Calculated properties

GaGe2LaO7 (P21/c) | r2SCAN shifted to the HSE06 gap | E_onset (direct absorption, α = 1/μm): 5.29 eV | computed excess of the optical onset over the energy gap: 0.35 eV | E_onset (direct absorption, α = 10/μm): 6.09 eV | absorption coefficient at 589 nm from direct transitions: 0.00 per μm | ideal solar cell efficiency for a 0.5 μm thick absorber with direct absorption only: 0.0 %
F6SiSn (C2/c) | r2SCAN shifted to the HSE06 gap | E_onset (direct absorption, α = 1/μm): 6.38 eV | computed excess of the optical onset over the energy gap: 0.00 eV | E_onset (direct absorption, α = 10/μm): 6.67 eV | absorption coefficient at 589 nm from direct transitions: 0.00 per μm | ideal solar cell efficiency for a 0.5 μm thick absorber with direct absorption only: 0.0 %
C5H5N5 (P21/c) | r2SCAN+rVV10 shifted to the HSE06 gap | E_onset (direct absorption, α = 1/μm): 5.25 eV | computed excess of the optical onset over the energy gap: 0.16 eV | E_onset (direct absorption, α = 10/μm): 5.35 eV | absorption coefficient at 589 nm from direct transitions: 0.00 per μm | ideal solar cell efficiency for a 0.5 μm thick absorber with direct absorption only: 0.0 %
RbTl(BH4)2 (R-3m) | r2SCAN shifted to the HSE06 gap | E_onset (direct absorption, α = 1/μm): 5.74 eV | computed excess of the optical onset over the energy gap: 0.16 eV | E_onset (direct absorption, α = 10/μm): 6.00 eV | absorption coefficient at 589 nm from direct transitions: 0.00 per μm | ideal solar cell efficiency for a 0.5 μm thick absorber with direct absorption only: 0.0 %
Ca2Mn2Si4O11(OH)4·2H2O (C2) | r2SCAN+U shifted to the HSE06 gap | E_onset (direct absorption, α = 1/μm): 3.78 eV | computed excess of the optical onset over the energy gap: 0.60 eV | E_onset (direct absorption, α = 10/μm): 4.62 eV | absorption coefficient at 589 nm from direct transitions: 0.00 per μm | ideal solar cell efficiency for a 0.5 μm thick absorber with direct absorption only: 0.8 %
BiNiO6Pa (P312) | r2SCAN+U shifted to the HSE06 gap | E_onset (direct absorption, α = 1/μm): 3.19 eV | computed excess of the optical onset over the energy gap: 0.33 eV | E_onset (direct absorption, α = 10/μm): 4.21 eV | absorption coefficient at 589 nm from direct transitions: 0.00 per μm | ideal solar cell efficiency for a 0.5 μm thick absorber with direct absorption only: 2.8 %
C2H6ClNO4S2 (P21/c) | r2SCAN+rVV10 shifted to the HSE06 gap | E_onset (direct absorption, α = 1/μm): 5.47 eV | computed excess of the optical onset over the energy gap: 0.05 eV | E_onset (direct absorption, α = 10/μm): 6.98 eV | absorption coefficient at 589 nm from direct transitions: 0.00 per μm | ideal solar cell efficiency for a 0.5 μm thick absorber with direct absorption only: 0.0 %
Rb3PmHo2Se6 (C2/m) | r2SCAN+rVV10 shifted to the HSE06 gap (remark: 4f levels left out) | E_onset (direct absorption, α = 1/μm): 3.43 eV | computed excess of the optical onset over the energy gap: 0.74 eV | E_onset (direct absorption, α = 10/μm): 3.52 eV | absorption coefficient at 589 nm from direct transitions: 0.00 per μm | ideal solar cell efficiency for a 0.5 μm thick absorber with direct absorption only: 1.3 %